Calculated properties

Task: estimate the DFT (r2SCAN) result for YAu (Pnma).
Answer: unscreened free-carrier plasma energy ħω_p 3.13 eV, lowest principal unscreened plasma frequency 2.79 eV, lowest volume plasmon energy E_p 12.24 eV, plasmonic FOM (−Re ε/Im ε) at 633 nm 0.41, absorptance averaged over the solar spectrum in the opaque limit 41 % and T_lum (film thickness 10 nm) 37 %

Q: What does DFT (r2SCAN) give for cubic Lu2CdS4 (Fd-3m) (at 300 K)?
A: The median free path of the heat carriers is 160 nm, the median heat-carrier speed is 2.1 km s⁻¹ and the τ_median of heat-conducting phonons is 71 ps.

Q: What does DFT (r2SCAN) give for Yb2Pd2In (P4/mbm)?
A: The absorption cross section per unit volume of a small sphere in water from 400 to 700 nm is 26 μm²/μm³ and the absorption cross section per unit volume of a small sphere in water from 700 to 1350 nm is 4.6 μm²/μm³.

Task: estimate the G₀W₀@r2SCAN result for orthorhombic AsCl5 (Pmmn).
Answer: calculated difference between the direct and fundamental G0W0 band gaps without excitonic effects 0.00 eV